ZnCdGe2P4 [I-4] by r²SCANh => volume of the unit cell 337.1 Å³, number of formula units Z 2